First-principles data

rhombohedral BaCaIn4Bi2Sb2 [R-3m, No. 166] by r²SCAN+rVV10 → magnetic moment per formula unit 0.00 μB
monoclinic Ag2CuNiF6 [P21/c, No. 14] by r²SCAN+U → magnetic moment per formula unit 0.00 μB
tetragonal triuranium silicide by r²SCAN+D4 → magnetic moment per formula unit 1.54 μB
orthorhombic trifluorosulfonium tetrafluoroborate [Pnma, No. 62] by r²SCAN+rVV10 → magnetic moment per formula unit 0.00 μB
orthorhombic LuFeO3 [Pnma] by HSE12s (remark: other calculations of this phase find no net moment) → magnetic moment per formula unit 5.0 μB
orthorhombic rubidium disulfide [Immm, No. 71] by HSEsol → magnetic moment per formula unit 0.00 μB
trigonal BaIrPtO6 [P312, No. 149] by DFT-LDA (remark: other calculations of this phase find no net moment) → magnetic moment per formula unit 2.36 μB
cubic Ti3PbO [Pm-3m, No. 221] by HSE06 hybrid DFT (remark: another spin order may be lower) → magnetic moment per formula unit 4.94 μB
tetragonal Sr2TiCrO6 [P4/mmm, No. 123] by r2SCAN meta-GGA (remark: other calculations of this phase find no net moment) → magnetic moment per formula unit 2.0 μB
monoclinic Sn3WO6 [P21/m, No. 11] by HSE06 hybrid DFT → magnetic moment per formula unit 0.00 μB
monoclinic aluminium arsenate [P2/c, No. 13] by r2SCAN meta-GGA → magnetic moment per formula unit 0.00 μB
orthorhombic CsPbBi [C2221, No. 20] by r²SCANh → magnetic moment per formula unit 0.00 μB